First-principles data

Co2FeNi3 (P4/mmm)
functional: mBEEF
remark: another spin order may be lower
total magnetic moment: 8.56 μB/formula unit

Nb6InC4 (Cmcm)
functional: r2SCAN
total magnetic moment: 0.00 μB/formula unit

Mn6WFe (Amm2)
functional: PBEsol
remark: doubtful; another spin order may be lower
total magnetic moment: 6.45 μB/formula unit

Ba3SeS2 (P-3m1)
functional: HSE06
total magnetic moment: 0.00 μB/formula unit

AcGaGeO5 (Pbam)
functional: r2SCAN
total magnetic moment: 0.00 μB/formula unit

SrV10O15 (Cmce)
functional: optB88-vdW
remark: other calculations of this phase find no net moment
total magnetic moment: 6.00 μB/formula unit

K4NiO4 (P-1)
functional: r2SCAN
total magnetic moment: 0.00 μB/formula unit

Ti5InSb2 (I4/mcm)
functional: r2SCAN
total magnetic moment: 0.00 μB/formula unit

Cs2BaBr4 (I-42d)
functional: r2SCAN+rVV10
total magnetic moment: 0.00 μB/formula unit

EuIrGaSn (Cmc2_1)
functional: LDA
total magnetic moment: 6.87 μB/formula unit

Bi2WO7 (P2)
functional: r2SCAN+rVV10
total magnetic moment: 0.00 μB/formula unit

Cs2NaAcH6 (Fm-3m)
functional: r2SCAN
total magnetic moment: 0.00 μB/formula unit

Ba2EuO3 (P-3m1)
functional: r2SCAN+rVV10
total magnetic moment: 0.00 μB/formula unit

NiRh9Pt2 (P4/mmm)
functional: r2SCAN
total magnetic moment: 3.58 μB/formula unit

Li14Si5 (R-3m)
functional: PBE
total magnetic moment: 0.00 μB/formula unit

WSi2O6 (C2/c)
functional: r2SCAN+U
remark: the magnetic order is undecided
total magnetic moment: 2.00 μB/formula unit